Computed values

r2SCAN with the coupling to phonons predicts that Cs2Ag (No. 11) (spin-orbit: if heavy) has a Sommerfeld coefficient γ (r2SCAN, SOC-corrected where applicable) of 4.62 mJ/(mol K²).

r2SCAN+rVV10 gives La4Ti3O12(0001)/SnNb2O6(100) a work of interfacial separation of 0.80 J/m2, a shortest interatomic distance across the interface of 2.04 Å and a dipole potential step across the interface of -0.50 eV.

r2SCAN meta-GGA predicts that TiTa3Al2C2 (P3m1) has a cell volume per atom of 14.1 Å³ per atom.

r2SCAN meta-GGA predicts that InGaO3 (R-3) has a mean coefficient of linear thermal expansion at 1000 K of 8.8 ×10⁻⁶ K⁻¹ and a mean coefficient of linear thermal expansion at 1300 K of 8.9 ×10⁻⁶ K⁻¹.

r2SCAN meta-GGA predicts that Sr2Ir2In (No. 15) has a magnitude of CQ(In) of 272 MHz and a highest In NQR frequency of 43.8 MHz.

r2SCAN meta-GGA gives LaAgZnAs2 (No. 156) a conduction-band density-of-states effective mass of 0.28 mₑ, an effective density of states in the conduction band at 300 K of 3.6e+18 cm⁻³, a CB1–CB2 separation of 0.96 eV, an effective mass of holes of 0.30 mₑ, a hole density-of-states effective mass of 0.64 mₑ and a valence band effective density of states Nv at 300 K of 1.3e+19 cm⁻³.

r2SCAN+rVV10 gives C14H20O6 (No. 2) an E(VB) − E(VB−1) of 0.22 eV.

r2SCAN+rVV10 gives KNa2CeCl8 (No. 10) a dNN(Ce–Cl) of 2.62 Å, a dNN(Cl–Cl) of 2.71 Å, a dNN(Na–Cl) of 2.75 Å and a dNN(K–Cl) of 3.12 Å.

HSE06 with spin–orbit coupling predicts that mobile holes (h⁺) in BaZn(SeO4)2 (No. 148) has a maximum power factor per unit relaxation time (PF/τ) at 300 K of 22 ×10¹⁰ W/(m K² s), a maximum power factor per unit relaxation time (PF/τ) at 600 K of 25 ×10¹⁰ W/(m K² s) and a maximum power factor per unit relaxation time (PF/τ) at 900 K of 24 ×10¹⁰ W/(m K² s).

DFT (PBEsol) gives stannite Cu2CdSnS4 (No. 121) a theoretical energy gap between occupied and unoccupied states of 0.000 eV.

r2SCAN meta-GGA predicts that YCuAl (P-62m) has an Y 4d partial density of states at the Fermi level per eV per Y atom of 0.91, a Cu 3d partial density of states at the Fermi level per eV per Cu atom of 0.092 and an Al 3p partial density of states at the Fermi level per eV per Al atom of 0.49.

r2SCAN with HSE06 band edges gives F replacing O in UO2Cl2 (No. 62) (Wyck. 4c, x/a = 0.3, y/b = 0.25, z/c = 0.94) (remark: further charges may be stable) a N_unpaired (q = +1) of 0.00 and a N_unpaired (q = 0) of 1.

r2SCAN meta-GGA predicts that CuHg2GaS4 (I-4) has a 298 K rms displacement ⟨u_c²⟩^(1/2) of sulfur atoms of 0.109 Å and an rms vibrational amplitude of sulfur in a direction perpendicular to c at 298 K of 0.105 Å.

r2SCAN+U shifted to the HSE06 gap gives CoVAsO6 (No. 163) an ordinary index no at 589 nm (E ⊥ c) of 2.95 and a refractive index along the c axis at 589 nm of 2.67.

r2SCAN meta-GGA predicts that La3Ce2UN6 (No. 12) has a cell volume per atom of 16.9 Å³ per atom.

r2SCAN+rVV10 predicts that Na3Np2SbTe6 (No. 12) has a m*h,b of 3.4 mₑ, a hole effective mass at 4° from the a axis of 6.2 mₑ and a mh at 4° to the (001) plane normal of 12 mₑ.

r2SCAN+rVV10 predicts that Ba2MgZrS5 (No. 36) has a one-dimensional rms displacement of Ba atoms at 298 K of 0.104 Å, a one-dimensional rms displacement of Mg atoms at 298 K of 0.115 Å, a one-dimensional rms displacement of Zr atoms at 298 K of 0.099 Å and a one-dimensional rms displacement of S atoms at 298 K of 0.098 Å.

r2SCAN meta-GGA gives crystalline OsRu deposited on a-Al2O3, with 2 interfacial O atoms per nm² (remark: a learned potential made the glass) a vacuum work function of the electrode cleaved from the insulator of 5.473 eV and an unrelaxed interfacial separation energy per unit area of 1.503 J/m2.

r2SCAN+rVV10 predicts that RhSeF (No. 12) (at T = 300 K) has a third-order force as a percentage of the second-order force for classical thermal displacements of 16, a percentage of the inverse lifetime of heat-carrying phonons due to four-phonon collisions of 5 and a percentage contribution of tunneling to thermal conductivity of 1.

r2SCAN+rVV10 gives Eu3AsBr3 (Pm-3m) a theoretical VBM-to-CBM gap of the insulating spin channel of 1.61 eV.

r2SCAN meta-GGA predicts that Sr4MgIn (No. 123) has a cell volume per atom of 42.1 Å³ per atom.

r2SCAN meta-GGA predicts that SrAl2S4 (No. 97) has a dNN(Al–S) of 2.26 Å and a dNN(Sr–S) of 3.17 Å.

r2SCAN meta-GGA gives Hf2TiCoV4Ge4 (No. 38) (external pressure of 5 GPa) a cell length a of 5.095 Å, a lattice parameter b of 5.096 Å, a c lattice constant of 13.91 Å, a ρ_calc of 8.809 g/cm3, a mean nearest-neighbor separation of 2.561 Å and a shortest Hf–neighbor distance in the first coordination shell of 2.608 Å.

r2SCAN with HSE06 band edges gives Si replacing N in Sr2VN3 (No. 15) (at (0.22, 0.34, 0.37), Wyckoff 8f) a N_unpaired (q = +3) of 0.00, a N_unpaired (q = +2) of 1, a N_unpaired (q = +1) of 0.00 and a N_unpaired (q = -1) of 0.00.

HSE06 hybrid DFT gives Mo4TiSTe9 (No. 8) (remark: doubtful: it includes the strain energy of another functional's geometry) a ΔHf of -0.43 eV/atom.

r2SCAN meta-GGA gives CaIn2Ge2 (No. 164) a germanium 4p occupation number per atom of 3.3 and a centroid of the occupied Ge 4p PDOS (EF = 0) of -2.78 eV.

r2SCAN with HSE06 band edges gives F replacing O in ordered Mg0.5Cd0.5O (No. 166) (optimal growth conditions for forming the defect) a formation energy in the +1 charge state with the Fermi level at the valence band maximum of -2.03 eV and a formation energy in the 0 charge state with the Fermi level at the valence band maximum of 0.89 eV.

As measured, NiS (R3m) has a density of 5.41 g/cm³ (millerite) and a cohesive energy of 4.12 eV per atom (millerite). r2SCAN meta-GGA gives beta-NiS a ρ_calc of 5.43 g/cm3, an energy relative to competing phases of 32 meV atom⁻¹, a cohesive energy per atom of 4.26 eV/atom and an electronic DOS g(EF) of 0.38 per eV per atom.

r2SCAN meta-GGA predicts that Sc4AsSe3 (No. 65) has a free-carrier plasma energy without interband screening of 4.24 eV, an unscreened plasma energy (minimum over polarisation directions) of 3.93 eV, an energy of the lowest plasmon mode of 18.45 eV, a solar-weighted absorptance of an optically thick sample of 50 %, a T_lum (film thickness 10 nm) of 75 % and a spectral extent of optical hyperbolicity of 0.00 eV.

r2SCAN+U+rVV10 gives Ti3PoCl7 (No. 156) a mean combined spin moment of each Ti atom and the polarization it induces of 1 μB.

DFT-LDA gives BaAs2Cl8 (No. 12) (remark: doubtful: it includes the strain energy of another functional's geometry) a ΔHf of -1.26 eV/atom.

DFT (PBEsol) predicts that ordered Sn0.5Si0.5O2 (No. 82) ((001) in-plane biaxial strain of +1.5%) has a cell volume per atom of 18.2 Å³ per atom.